Computed values

Q: What does r2SCAN+rVV10 give for trigonal TiMoTe3F (P3m1, no. 156)?
A: The vibrational contribution to the entropy at 50 K is 24.6 J/(mol K), the vibrational contribution to the entropy at 100 K is 74.4 J/(mol K), the vibrational contribution to the entropy at 200 K is 154.2 J/(mol K), the vibrational contribution to the entropy at 298 K is 208.8 J/(mol K), the vibrational contribution to the entropy at 600 K is 310.2 J/(mol K) and the vibrational contribution to the entropy at 1000 K is 385.8 J/(mol K).

Task: estimate the r2SCAN+rVV10 result for orthorhombic AuPClF3 (Pnma, no. 62).
Answer: vibrational contribution to the entropy at 50 K 36.6 J/(mol K), vibrational contribution to the entropy at 100 K 78.6 J/(mol K), vibrational contribution to the entropy at 200 K 141.0 J/(mol K), vibrational contribution to the entropy at 298 K 185.4 J/(mol K), vibrational contribution to the entropy at 600 K 276.0 J/(mol K) and vibrational contribution to the entropy at 1000 K 348.6 J/(mol K)